First-principles data

formula  symmetry  theory  remark  result
hexagonal perovskite BaNiO3  -  r2SCAN+U  -  magnetic moment 0.00 μB/formula unit
CdTe  P4/nmm  PBE  -  total magnetic moment 0.00 μB/formula unit
Y2CuO2Se2  P-4m2  PBE  -  total magnetic moment 0.00 μB per formula unit
Ag2CrGaO4  C2/m  vdW-DF2  -  total spin moment 0.00 μB per formula unit
Ba5Bi3Br  P63/mcm  PBE  -  total magnetic moment 0.00 μB/formula unit
ReFeNi2  Pmmn  r2SCAN  the magnetic order is undecided  magnetic moment 3.89 μB per formula unit
Ge2TeS  P21/m  r2SCAN  -  net magnetic moment 0.00 μB/formula unit
BiIn3Te6  P21/m  r2SCAN  -  net magnetic moment 0.00 μB/formula unit
SrCa3Hf4O12  Pm  r2SCAN  -  total magnetic moment per formula unit 0.00 μB
FeTaO4  I41md  r2SCAN+U  -  magnetic moment per formula unit 0.00 μB
Cu2WBr6  R-3  LDA  doubtful: a missing or small moment may come from starting with too little spin, or none  total spin moment 0.00 μB per formula unit
Sr3ZnCoO6  R-3c  r2SCAN  the magnetic order is undecided  magnetic moment 1.00 μB/formula unit